| compound | space group | theory | result |
|---|---|---|---|
| CoNiTe2 | P-3m1 | DFT (r2SCAN) | cell volume V 71.00 Å³; number of atoms in the cell 4; volume per atom 17.75 Å³ |
| Al3N2P | Imm2 | PET-OMat-S (machine-learned potential) | unit-cell volume 160.0 Å³; number of formula units Z 2 |